DFT results

[r2SCAN+rVV10] Br6HPa [P-1, no. 2]: unit cell volume (Z = 1) = 251.2 Å³
[PBE+D3(BJ)] Ga2In2SSe3 [P3m1, no. 156]: unit cell volume = 207.8 Å³, number of formula units Z = 1
[r2SCAN] Co3La2P4Ru [P-4m2, no. 115]: unit cell volume (Z = 1) = 153.5 Å³
[MACE-MPA-0 (machine-learned potential)] cubic perovskite Br3KPb: unit cell volume (5 atoms) = 213.5 Å³
[HSE06] B2Fe2Pd [P4/mbm, no. 127]: unit cell volume = 100.0 Å³, number of formula units Z = 2
[r2SCAN+U] Mn2Fe3VO8 [C2/m]: unit cell volume (28 atoms) = 306.9 Å³
[r2SCAN] Cr6Ge6Sc [Amm2, no. 38]: unit cell volume (26 atoms) = 395.5 Å³
[r2SCAN] Ga4Pt4Rh5 [I4/m, no. 87]: unit cell volume (26 atoms) = 371.5 Å³, volume per atom = 14.29 Å³